Calculated properties

| compound | space group | theory | remark | magnetic moment [μB/formula unit] |
|---|---|---|---|---|
| NaSrPS4 | P21/m | r2SCAN+rVV10 | - | 0.00 |
| Ca14Ac7P6NI28 | P3 | r2SCAN | - | 0.00 |
| HfVS2Te2 | P-6m2 | SCAN | another spin order may be lower | 1.03 |
| Li3AlS3 | C2 | r2SCAN | - | 0.00 |
| TiV6Al | Amm2 | r2SCAN | - | 0.8 |
| Co3AlO6 | C2/m | r2SCAN | - | 0.00 |
| CsNaO | Pnma | r2SCAN+rVV10 | - | 0.00 |
| Pd4Pt2Au | C2/m | r2SCAN | - | 1.25 |